Formula	Symmetry	Theory	Result
tetragonal CuBGeS$_{4}$	I$\bar{4}$	PET-MAD-S 1.6 (machine-learned potential)	heat of formation -0.48 eV atom⁻¹
L21 Rh$_{2}$MnSb	-	r2SCAN meta-GGA	reflectance at 450 nm 38 %; reflectance at 550 nm 40 %; reflectance at 633 nm 41 %; reflectance at 650 nm 41 %